Within HSE06 hybrid DFT, In$_2$TaNbO$_8$ [P2] is found to have a unit-cell volume of 144.5 Å³ and a number of formula units Z of 1.
TiO$_2$ (titanium dioxide) [P3$_2$21] was studied in PW91, where its unit-cell volume equals 174.4 Å³ and its number of atoms in the cell equals 9.
Ti$_3$Pt$_2$NiAl$_3$ [P-62m] was studied in r2SCAN meta-GGA, where its unit-cell volume (Z = 1) equals 135.8 Å³.
Within BEEF-vdW, AuInO$_2$ [R-3m] is found to have a unit-cell volume (hexagonal axes, Z = 3) of 187.2 Å³.